First-principles data

trigonal erbium oxyselenide (Er₂O₂Se) (space group P3̄m1, #164) by r²SCAN (remark: 4f moments left out) → magnetic moment 0.00 μB/formula unit
triclinic BeH₃BO₄ (space group P1, #1) by r2SCAN+rVV10 → magnetic moment 0.00 μB/formula unit
In3SnI5 (space group P-3m1) by r2SCAN+rVV10 → magnetic moment 0.00 μB/formula unit
orthorhombic beryllium hafnium telluride (Be₁₂Hf₁₃Te₁₂) (space group Pmmn, #59) by r2SCAN+rVV10 → magnetic moment 0.00 μB/formula unit
rhombohedral hafnium aluminum carbide (Hf₅Al₆C₉) (space group R3̄m, #166) by r²SCAN → magnetic moment 0.00 μB/formula unit
hexagonal strontium vanadium oxide (Sr₁₀V₆O₂₅) (space group P6̄, #174) by r2SCAN+rVV10 → magnetic moment 0.00 μB/formula unit
LaNi2 (space group I41/amd) by GGA-PBE → magnetic moment 0.00 μB/formula unit
hexagonal gadolinium oxide (space group P3̄m1, #164) by r²SCAN (remark: other calculations of this phase find no net moment) → magnetic moment 14.0 μB/formula unit
tetragonal potassium barium tin telluride (K₂BaSnTe₄) (space group I4̄2m, #121) by r2SCAN+rVV10 → magnetic moment 0.00 μB/formula unit
tetragonal gadolinium silver sulfide (Gd₅AgS₈) (space group I4̄, #82) by r²SCAN → magnetic moment 7.0 μB/formula unit
Mn3WO6 (space group R3) by r2SCAN+rVV10 → magnetic moment 5.0 μB/formula unit
tetragonal dimanganese antimonide by vdW-DF-cx → magnetic moment 1.40 μB/formula unit
trirutile cobalt antimonate by GGA-PBE (remark: other calculations of this phase find no net moment) → magnetic moment 3.13 μB/formula unit
orthorhombic francium platinum antimonide (Fr₂PtSb₂) (space group Cmcm, #63) by r²SCAN → magnetic moment 0.00 μB/formula unit
orthorhombic Tl₂Sn intermetallic (space group Cmcm, #63) by r²SCAN → magnetic moment 0.00 μB/formula unit
cubic dicalcium silicide (Ca₂Si) (space group Fm3̄m, #225) by GGA-PBEsol → magnetic moment 0.00 μB/formula unit